crystal & space group & system & theory & electronic heat capacity coefficient γ [mJ/(mol K²)] \\
\hline
VWIrPt & Pmmm & - & PBEsol+DMFT & 5.640 \\
TiLaSi & P4/nmm & - & PBEsol+DMFT & 12.987 \\
Co2PtNi & P4/mmm & - & PBEsol+DMFT & 100.64 \\
GaCu2RhSc4 & R-3m & - & PBEsol+DMFT & 10.448 \\
CuIn2Co2 & R3m & in the unit cell of Co2Ag2Cu & PBEsol+DMFT & 34.845 \\
TiNiIrAl & F-43m & at 8 GPa & PBEsol+DMFT & 7.264 \\
V6NiGa & Pm-3 & on the lattice of Mo6NiGa & PBEsol+DMFT & 77.872 \\
NbSiSe & P4/nmm & sheet, 1 layer thick & PBEsol+DMFT & 3.204 \\
ordered VSi0.5Ge0.5 & Pmc21 & - & PBEsol+DMFT & 10.470 \\
Ni2CaBaSi2 & P4mm & - & PBEsol+DMFT & 10.446 \\
Al2Fe6N & P4/mmm & - & PBEsol+DMFT & 143.01 \\
RuNbZr & I4mm & - & PBEsol+DMFT & 3.111 \\